crystal & symmetry & case & method & remark & result & experimental value \\
\hline
Ca2Y3O2N2H & I4/mmm & - & r²SCAN+rVV10 & - & computed bandgap energy 0.00 eV & - \\
melt-quenched amorphous TaO (atomic ratio Ta:O = 28.6:71.4) & - & C_i defect, mean across sites & HSE06 & this method missed its lab check; a learned potential made the glass; only 1 of 6 sites gave a value & vertical level position in the gap measured from EV, charge change +1 to 0 4.80 eV; E_CBM − ε_vert(+1→0) -0.01 eV & - \\
Al2SeO6 & Pnnm & - & r2SCAN & - & Al root mean square displacement (1D RMSD) at 298 K 0.057 Å; Se root mean square displacement (1D RMSD) at 298 K 0.048 Å; O root mean square displacement (1D RMSD) at 298 K 0.062 Å & - \\
gallium phosphate (GaPO4) & Cc & - & r2SCAN & - & energy above the convex hull 18 meV atom⁻¹; E_coh 5.23 eV per atom; calculated density 3.41 g/cm³ & GaPO4 (trigonal, P3121): density 3.567 g/cm³ \\
Rb2LiPuBr6 & P21/c & - & r²SCAN+U & - & energy separation between the spin-up and spin-down valence band maxima 1.01 eV; onset of opposite-spin states above the bottom of the conduction band 1.72 eV & - \\
Sr5CaTe6 & C2/m & n-type carriers & r²SCAN+SOC & - & Seebeck coefficient at 900 K and a carrier concentration of 1e+18 cm⁻³ -624 μV K⁻¹; Seebeck coefficient at 900 K and a carrier concentration of 1e+19 cm⁻³ -427 μV K⁻¹; Seebeck coefficient at 900 K and a carrier concentration of 1e+20 cm⁻³ -234 μV K⁻¹; Seebeck coefficient at 900 K and a carrier concentration of 1e+21 cm⁻³ -78 μV K⁻¹ & - \\
Pt3Ga2Ge & P21/m & - & r2SCAN & - & average QTAIM charge of Pt -0.75 e; average QTAIM charge of Ga 0.78 e; average QTAIM charge of Ge 0.69 e & - \\
MoWB2O8 & P-4 & superlattice with a 2 + 2 repeat & r2SCAN & - & density of states N(E) averaged over approximately EF ± 0.4 eV 0.283 states/eV per atom; spin polarization near the Fermi level 18.43 %; highest spin magnetic moment among all atomic sites 0.775 μB & - \\
TiV2Si6 & C222 & - & r2SCAN & - & volume-normalized absorption cross section of a small nanosphere in water (400–700 nm) 9.2 μm²/μm³; volume-normalized absorption cross section of a small nanosphere in water (700–1350 nm) 4.4 μm²/μm³ & - \\
In5P2As3 & Cm & P = 3 GPa & GFN1-xTB (tight binding) & - & volume per atom 26.2 A^3/atom & - \\
V2Sb & I4/mmm & - & r2SCAN & - & Néel point 884 K; T_ord (mean field) 1630 K; Weiss temperature -2140 K; bandwidth of the spin-wave dispersion 618 meV & - \\
PdNiCuAl & I-4m2 & - & PBEsol & - & density of states N(E) averaged over approximately EF ± 0.2 eV 0.281 states/eV per atom; average band velocity magnitude at EF 8.106 10⁵ m/s; arithmetic mean of the Voigt and Reuss shear moduli 69.44 GPa; VRH Young's modulus 185.0 GPa; C11 251.3 GPa; C12 136.8 GPa & - \\
CsLiBeI4 & P21/m & - & r²SCAN+rVV10 & - & energy above the convex hull 22 meV atom⁻¹; E_coh 2.92 eV per atom; calculated density 4.20 g/cm³; ΔHf (incl. SOC) -1.170 eV per atom & - \\
K2Np2O7 & Imma & - & r²SCAN+U & - & energy above the convex hull 0.0 meV atom⁻¹; calculated density 6.05 g/cm³ & - \\
single-layer WS2/Si0.9Sc0.1O1.95 interface & - & - & r2SCAN & a learned potential made the glass; this method failed its lab check & ρ (insulator) 2.341 g/cm³; high-frequency dielectric constant of the insulator 2.259 & - \\
Ba4Pt3O9 & P1 & - & r²SCAN shifted to the HSE06 gap & - & RI (long-wavelength limit) 2.19; high-frequency dielectric constant 4.82; n(589 nm) 2.27; optical birefringence (λ → ∞) 0.181; birefringence value (Δn) at λ = 589 nm 0.211; Abbe value 22 & - \\